Computed values

Crystal	Space group	Case	Method	Result
Ir2SbO6	C2/m	-	r²SCAN+rVV10	shear modulus 113 GPa; Young's modulus 291 GPa
tetragonal strontium magnesium oxide SrMgO₂	P4/nmm	in the unit cell of BaMgO₂	r²SCAN	lowest optical phonon at the zone centre (negative if imaginary) 45.93 cm⁻¹; mean electronic relative permittivity 3.373; long-wavelength refractive index (mean over directions) 1.837; birefringence (extraordinary less ordinary index) 0.052
Ge8S3Se4Te	P4/mmm	-	PET-OMat-S (machine-learned potential)	volume 22.4 Å³ per atom
Zn28In	I-43m	-	r²SCAN	states at the Fermi level per eV per atom of its element (Zn 3d) 0.007; states at the Fermi level per eV per atom of its element (In 5s) 0.12; states at the Fermi level per eV per atom of its element (In 5p) 0.19